Within PET-OMat-S (machine-learned potential), InKTe₂ (No. 140) is found to have an elastic modulus C44 of 4.74 GPa, a ν (Hill average) of 0.291, a v_L (polycrystal) of 2.338 km/s, a transverse wave speed c_T in a polycrystalline solid of 1.270 km/s and a Θ_D (elastic) of 127.2 K. A two-dimensional crystal of SSeZr (No. 10) (layer count 4) was studied in HSE06+D3, where its cleavage energy equals 0.27 J/m^2. InNbO4 (P2/c) was studied in r²SCAN, where its EFG V_zz (In) equals 3.76 ×10²¹ V/m², its In-site field-gradient asymmetry parameter equals 0.77, its modulus of the indium nuclear quadrupole coupling e²Qq/h equals 70.2 MHz, its maximum indium nuclear quadrupole resonance (NQR) frequency equals 11.1 MHz, its EFG V_zz (Nb) equals 5.70 ×10²¹ V/m² and its Nb-site field-gradient asymmetry parameter equals 0.51. Within r2SCAN+rVV10, GeRbSbSe₃ (No. 11) is found to have an average net Bader charge per Rb atom of 0.81 e, an average net Bader charge per Ge atom of 0.56 e, an average net Bader charge per Sb atom of 1.08 e and an average net Bader charge per Se atom of -0.82 e. GaMg₆O₈ (No. 225) was studied in HSE, where its magnitude of the largest O magnetic moment within atomic spheres equals 0.16 μ_B. Within r2SCAN+rVV10, CrMn₃Te₈ (No. 166) is found to have a shear modulus G of 12.6 GPa, a Young's modulus (Y) of 33.3 GPa, a negative ratio of transverse to axial strain of 0.32, a theoretical density of 6.34 g/cm^3, a bulk modulus of 29.8 GPa and an elastic anisotropy index Aᵁ of 1.8. Within r2SCAN with HSE06 band edges, an O interstitial in barium pentatitanate (No. 14) (growth conditions most conducive to defect formation) (remark: further charges may be stable) is found to have a formation energy at the VBM for charge state -2 of 7.56 eV. CdCu₂PbS₂Se₂ (No. 42) was studied in LAK, where its density of electronic states g(E) within roughly 0.2 eV on either side of the Fermi level equals 0.207 states/eV per atom. GeMoO4 (I41md) was studied in r2SCAN+U, where its modulus of the molybdenum nuclear quadrupole coupling e²Qq/h equals 9.50 MHz and its maximum molybdenum nuclear quadrupole resonance (NQR) frequency equals 2.63 MHz. Ir3In2S2 (R-3m) was studied in r²SCAN, where its real relative permittivity (n² − k²) at 633 nm equals 5.7 and its imaginary part of the dielectric function at 633 nm equals 21. RbCd3(CO3)4 (R32) was studied in HSE, where its calculated bandgap equals 0.00 eV. Within r²SCAN, AgInO(SO4) (C2/c) is found to have a calculated E_g (direct) of 2.29 eV.